Simulation summary

| compound | symmetry | case | theory | remark | result |
|---|---|---|---|---|---|
| LaTiNbO6 | Pna2_1 | - | r2SCAN | - | electron effective mass 2.80 m_e |
| Ni3MnCr2(PO4)6 | R3 | - | r²SCAN+U | - | electrons per atom (filled shells, P 3p) 1.0; band centre from the valence band top (filled shells, P 3p) -5.63 eV; electrons per atom (filled shells, O 2p) 5.0; band centre from the valence band top (filled shells, O 2p) -3.51 eV |
| BiAsSe3 | R3m | As monovacancy (VAs), in the growth regime where the defect forms most readily | r²SCAN+rVV10 with HSE06 band edges | further charges may be stable | formation energy with Fermi level at valence band top (charge +3) -0.41 eV; formation energy with Fermi level at valence band top (charge +1) 0.03 eV; formation energy with Fermi level at valence band top (charge -1) 0.94 eV; formation energy with Fermi level at valence band top (charge -3) 1.16 eV |
| Fe7Co | Im-3m | double counting: fixed, bands: r2scan, kelvin: 600 | r²SCAN+DMFT at 600 K with a fixed double counting, paramagnetic | - | paramagnet's gap by DMFT 0.0 eV; paramagnet's largest lasting local moment along one axis by DMFT 1.95 μB; largest instantaneous local moment along one axis by DMFT 2.42 μB |